Calculated properties

compound, space group, system, theory, result, lab value
MnNiRhSn, I-4m2, -, DFT-r2SCAN, V/N 14.6 Å³ per atom, -
lithium thallium copper selenide LiTl₂CuSe₄, "I4̄, no. 82", at 300 kelvin, r2SCAN+rVV10, "κ_L along a in a single 100 nm grain 1.5 W m⁻¹ K⁻¹; single-grain lattice thermal conductivity κ_l (b axis, 100 nm grain) 1.5 W m⁻¹ K⁻¹; κ_L along c in a single 100 nm grain 1.2 W m⁻¹ K⁻¹", -
yttrium germanide YGe₂, "Cmcm, no. 63", "(110) surface, Ge-terminated, with Ge and Y beneath", DFT-r2SCAN, perpendicular relaxation of the outermost germanium atoms away from the slab's central plane -0.52 Å, -
Fe6NiPt, Cmmm, -, r2SCAN+SOC, magnetocrystalline anisotropy coefficient 2.18 MJ/m³; magnetocrystalline anisotropy energy 0.19 meV per magnetic atom; magnetocrystalline anisotropy field μ₀H_A 2.5 T; magnetic hardness parameter 0.75; theoretical limit of the magnetic energy product (BH)_max 964 kJ/m³; spin magnetization μ₀M 2.20 T, -
nickel palladium sulfide NiPdS₄, "C2/c, no. 15", -, r2SCAN+rVV10, B_0 52 GPa, -
Ba-Sr-Ag-Bi compound BaSrAgBi, "F4̄3m, no. 216", -, DFT-HSE06, calculated electronic band gap 0.25 eV, -
C₁₁H₁₀N₂O₅S, "P1̄, no. 2", -, r2SCAN+rVV10, heat of formation -0.28 eV/atom, -
cesium thallium zinc chloride CsTl₂Zn₂Cl₇, "R32, no. 155", -, DFT-HSE06, calculated electronic band gap 4.74 eV, -
scandium hafnium rhodium silicide Sc₂HfRh₅Si₂, "P4/mbm, no. 127", -, DFT-r2SCAN, real permittivity ε′ at 633 nm 4.7; imaginary part of the dielectric function at 633 nm 13, -
Bi25FeO39, P1, -, r2SCAN+U, dE_g/dP -48.4 meV/GPa; calculated dE_g/d ln V 2.33 eV; log-log slope of magnetic moment versus volume 0.00; bulk modulus (K) 48.2 GPa, -
aragonite-type strontium carbonate, -, -, "PBE0, Reuss's bound, as under hydrostatic pressure", B_0 58 GPa, "bulk modulus = 58 GPa (strontianite, diamond-anvil direct volume measurement)"
Chevrel-phase DyMo₆Se₈, -, -, DFT-r2SCAN, shear modulus G 39 GPa; Young's modulus (Y) 102 GPa, -
C₆H₉N₃S₃, "P6₃/m, no. 176", -, r2SCAN+rVV10, C 2p orbital occupancy per atom 2.7; DOS-weighted average of E − E_VBM over occupied C 2p states -5.14 eV; H 1s orbital occupancy per atom 0.7; DOS-weighted average of E − E_VBM over occupied H 1s states -5.24 eV; N 2p orbital occupancy per atom 3.5; DOS-weighted average of E − E_VBM over occupied N 2p states -3.55 eV, -
sodium iron oxide Na₃FeO₃, "Cc, no. 9", -, r2SCAN+U, elastic stiffness constant C46 3.2 GPa, -
ZrSSe, "P3m1, no. 156", "As replacing Se (site 5 of 5), 1-in-15 replacement", PET-OMat-S+D3(BJ) (machine-learned potential), energy of substitution 2.09 eV, -
C2H6OS, P21/c, -, r2SCAN+rVV10, dE_g/dP -169 meV/GPa; calculated dE_g/d ln V 1.62 eV; calculated direct-gap volume deformation potential a_V 1.58 eV; bulk modulus (K) 9.6 GPa, -
radium strontium sulfide Ra₃SrS₄, "Cmmm, no. 65", -, r2SCAN+rVV10, energy above the ground-state hull 33 meV atom⁻¹; E_coh 4.72 eV/atom; ρ_calc 5.52 g cm⁻³; ΔE_f with SOC -2.307 eV/atom, -
NiB, P212121, -, DFT-r2SCAN, L* value 77; color coordinate a* -1; CIELAB b* 4; C*_ab 4, -
P4/nmm WO3(001) on P21 HfZrO4(001) [ferroelectric hafnia (100)], -, -, r2SCAN+rVV10, work of separation 0.685 J m-2; d_min (film–substrate) 2.38 Å; interface dipole barrier -1.23 eV, -
Rb₂Al(IO₃)₆, "R3̄, no. 148", -, DFT-r2SCAN, average volume of rubidium atoms by Bader partitioning 24.6 Å3; average volume of aluminum atoms by Bader partitioning 3.2 Å3; average volume of iodine atoms by Bader partitioning 16.0 Å3; average volume of oxygen atoms by Bader partitioning 15.2 Å3, -
P3121 AlPO4(0001) on Pnma LaBO3(100), -, -, r2SCAN+rVV10, work of separation 2.06 J m-2; d_min (film–substrate) 1.83 Å; interface dipole barrier 3.73 eV, -
Mg-Pt-Ga compound Mg₂PtGa₂, "C2/m, no. 12", -, DFT-r2SCAN, L* value 85; color coordinate a* -1; CIELAB b* 10; C*_ab 10, -
Y-Co-Zn compound Y₄CoZn, "C2/c, no. 15", -, DFT-r2SCAN, Y 4d orbital occupancy per atom 2.2; mean energy of the filled yttrium 4d states measured from the Fermi level -1.40 eV; Co 3d orbital occupancy per atom 7.9; mean energy of the filled cobalt 3d states measured from the Fermi level -1.95 eV; Zn 3d orbital occupancy per atom 9.9; mean energy of the filled zinc 3d states measured from the Fermi level -7.15 eV, -
Ca3Ga2Cl8, C2/m, -, DFT-HSE06, calculated smallest direct gap 5.04 eV; calculated band-gap energy (incl. SOC) 4.96 eV, -
Au, Fm-3m, +0.75% biaxial strain in the (111) plane, MVS, electronic DOS in a window of about ±0.2 eV centered on the Fermi energy 0.258 states/eV per atom; average Fermi velocity 14.84 10⁵ m/s, -
Na₃VSSe₃, "R3m, no. 160", -, DFT-PBEsol, "lowest Γ-point phonon frequency excluding acoustic modes (imaginary reported as negative) 26.40 cm-1; average ε_∞ 2.585; n_avg (long-wavelength limit, mean over directions) 1.608", -
potassium zirconium osmium oxide K₂ZrOsO₆, "Fm3̄m, no. 225", -, DFT-r2SCAN, total magnetic moment per atom 0.00 Bohr magnetons per atom, -
Ba₃(PSe₄)(PO₄), "P1̄, no. 2", -, DFT-r2SCAN, hole effective mass at 6° from the normal to the ac plane 0.49 m_e; hole effective mass along the a axis 0.97 m_e, -
Pca2₁ ZrO₂(100)/C2/c BiVO₄(010) junction, -, -, r2SCAN+rVV10 with HSE06 band edges, valence-band edge of ZrO₂ above that of BiVO₄ -0.758 eV; conduction-band edge of ZrO₂ above that of BiVO₄ 1.60 eV, -
barium platinum arsenide Ba₂PtAs₂, "C2/m, no. 12", -, r2SCAN+rVV10, Bader partial charge averaged over Ba sites 1.30 e; Bader partial charge averaged over Pt sites -0.86 e; Bader partial charge averaged over As sites -0.87 e, -
Ca-Rh-Sn compound Ca₂RhSn₈, "P4/mmm, no. 123", -, DFT-r2SCAN, V_zz at the Ca nucleus 0.50 ×10²¹ V/m²; asymmetry parameter η of the Ca EFG tensor 0.00; unsigned quadrupole coupling constant (QCC) of Ca 0.489 MHz; position of the highest-frequency peak in the calcium NQR spectrum 0.105 MHz; V_zz at the Rh nucleus 0.78 ×10²¹ V/m²; asymmetry parameter η of the Rh EFG tensor 0.00, -
V-Mo compound VMo, "Imma, no. 74", -, DFT-r2SCAN, B_0 234 GPa, -